Computed values

* β-BaB4O7, positive charge carriers (holes): HSE06 with spin–orbit coupling largest ratio of power factor to scattering time at 300 K 14 ×10¹⁰ W/(m K² s), largest ratio of power factor to scattering time at 600 K 17 ×10¹⁰ W/(m K² s), largest ratio of power factor to scattering time at 900 K 18 ×10¹⁰ W/(m K² s)
* ScRh5 (Cmmm): r2SCAN mean atomic volume 14 Å³/atom
* LaGaAsBi (C222_1), at 2 GPa: r2SCAN mean atomic volume 26 Å³/atom
* SnNbSe2 (P63/mmc), (0001) surface, ending in Se over Nb and, on the other side, ending in Sn over Se: r2SCAN average surface energy of the two slab faces 0.33 J m-2, mean direction-averaged surface stress (tensile positive) -0.3 N/m
* Pd8In2Sn (Immm): r2SCAN g(EF) 0.32 per eV per atom
* CuCdAlTe3 (Cm), (010)-oriented surface, outermost layer CuCdAlTe3, subsurface CuCdAlTe3: r2SCAN+rVV10 directionally averaged tensile surface stress 0.4 N/m
* Ga2O3 (100) [C2/m] on a Ga2AsP (100) [P-4m2] [zincblende (110)] substrate: r2SCAN+rVV10 work of separation 0.417 J m-2, shortest interatomic distance across the interface 2.13 Å, interface dipole -0.000546 eV
* KF·2H2O (Pmc2_1): r2SCAN+rVV10 percentage change in lattice constant a for a volume change of 1% 0.33, relative change in lattice constant b (%) for a volume expansion of 1% 0.32, % change in c per 1% change in cell volume 0.35
* Ge5Si11 (P1), germanium vacancy defect, site 1a at 0.49 0.43 0.69: HSE06 (remark: further charges may be stable) (+1/0) CTL above the VBM 0.11 eV, donor ionization energy (+1/0) 0.97 eV, acceptor ionization energy (0/-1) 0.71 eV, (0/-1) CTL below the CBM 0.37 eV
* Fe3PtNi2 (P4/mmm), (110)-oriented surface, 5.5 Å film: r2SCAN calculated band gap 0.0 eV
* trirutile Cr2WO6: r2SCAN ρ 6.85 g/cc, E_hull (compound itself excluded from the hull) -14 meV per atom, energy of cohesion 5.95 eV atom⁻¹ [observed: density = 6680 kg/m³, or 6.68 g/cm³]
* Cu2GaSnTe4 (I-42m): r2SCAN+rVV10 unscreened Drude plasma frequency ħω_p 2.35 eV, smallest principal Drude plasma energy ħω_p 0.96 eV, lowest plasmon frequency 15.44 eV, interband absorption onset energy 0.65 eV, αs (opaque sample) 65 %, VLT (10 nm film) 43 %
* YMn4B (P6/mmm): r2SCAN g(EF) 0.83 per eV per atom
* Sc6Co5Pt (Cmmm): r2SCAN with spin–orbit coupling spin magnetization 0.10 T
* RbNaCdO2 (C2/c): LDA effective mass of electrons 0.27 m₀
* C10H8Cl2O3 (Cc): r2SCAN+rVV10 mean Bader atomic volume of carbon 9.3 Å3, mean Bader atomic volume of hydrogen 5.5 Å3, mean Bader atomic volume of oxygen 15.9 Å3, mean Bader atomic volume of chlorine 28.7 Å3
* Mg2NiAu (Fm-3m): PBEsol min. optical phonon freq. at Γ (imag. as negative) 97.41 cm⁻¹, electron-phonon coupling strength λ 0.315, electron mean free path at 300 K 15.59 nm
* Nd2BiTe4 (Imma): r2SCAN+rVV10 mean atomic volume 36 Å³/atom
* MnP-type ZrTe: r2SCAN ρλ along the worst axis 58.3 ×10⁻¹⁶ Ω m²
* amorphous Ge34S66: r2SCAN+rVV10 (remark: a learned potential made the glass) mass density 2.790 g/cc, elastic modulus (E) 17.634 GPa, mean coordination number ⟨r⟩ 2.660, avg. bond length 2.234 Å, ΔE_form -0.286 eV atom⁻¹
* WRu3 (P6_3/mmc): PBEsol with spin–orbit coupling ωp 5.4 eV, r.m.s. band velocity at the Fermi level 0.38 ×10⁶ m/s, total DOS at the Fermi level (both spins) 1.10 per eV per atom, λep 0.71, transport electron-phonon coupling constant 0.71, median phonon energy weighted by α_tr²F(ω)/ω 20 meV
* C4H7CdN3O6S (P-1): r2SCAN+rVV10 modulus of elasticity in shear 9.8 GPa, elastic modulus (E) 26.2 GPa, negative ratio of transverse to axial strain 0.33, ρ 2.47 g/cc, hydrostatic bulk modulus 24.7 GPa, universal anisotropy index A^U 2.9
* Sr2ScReO6 (P2_1/c): r2SCAN mean atomic volume 13 Å³/atom
* ThCu4Si3 (P4/mmm): r2SCAN number of 3p electrons per silicon atom in filled states 3.2, EF-referenced center of mass of the occupied Si 3p partial DOS -3.58 eV